We ran r2SCAN+U on CaMn2O4 (Pbcm) and found that its unit cell volume (Z = 4) is 306.3 Å³.
When Sn₂ZnV₂ (Cmce, #64) is calculated with r2SCAN, the unit cell volume (Z = 8) is 712.0 Å³ and the volume per atom is 17.80 Å³.
When AlPtO₄ (I4₁md, #109) is calculated with PET-OMAD-S (machine-learned potential), the unit cell volume is 236.0 Å³ and the number of formula units Z is 4.
When titanium monoxide (P-6m2, #187) is calculated with r2SCAN, the unit cell volume is 19.18 Å³ and the number of atoms in the cell is 2.
When YTiF6 (Fm-3m) is calculated with PBEsol, the volume of the conventional unit cell is 560.7 Å³, the number of formula units Z is 4 and the volume per atom is 17.52 Å³.
When SnCaRa (Pnma, #62) is calculated with PBE, the cell volume V is 484.1 Å³ and the number of formula units Z is 4.
We ran r2SCAN on Bi₆In₃CaSr₂ (C2/m, #12) and found that its unit cell volume (24 atoms) is 743.3 Å³.
When lanthanum ferrite (Pm-3m, #221) is calculated with PET-OMat-S (machine-learned potential), the cell volume (Z = 1) is 61.76 Å³.